DFT results

* NbPt2S3Se3 (space group Cm): rVV10 volume of the unit cell (18 atoms) 387.9 Å³, volume per atom 21.55 Å³
* NiAuTe (space group P4/nmm): HSE06 hybrid DFT volume of the unit cell 109.7 Å³, number of atoms in the cell 6, volume per atom 18.29 Å³
* Pt2PdNiGe4 (space group Pm): PET-OMat-S (machine-learned potential) volume of the unit cell (8 atoms) 128.3 Å³, volume per atom 16.04 Å³
* WNbAl10 (space group P312): GGA-PBEsol volume of the unit cell 186.4 Å³, number of formula units Z 1
* MgPtIn (space group F-43m): r2SCAN meta-GGA volume of the unit cell 252.4 Å³, number of formula units Z 4
* HgZn2Te3 (space group P3m1): PET-OMat-S (machine-learned potential) volume of the unit cell 191.5 Å³, number of atoms in the cell 6, volume per atom 31.91 Å³
* Ru5Ni2Sn4 (space group P3m1): PET-OMat-S (machine-learned potential) volume of the unit cell 180.7 Å³, number of formula units Z 1
* NaPS2 (space group Cc): r2SCAN+rVV10 volume of the unit cell (Z = 4) 356.6 Å³, volume per atom 22.29 Å³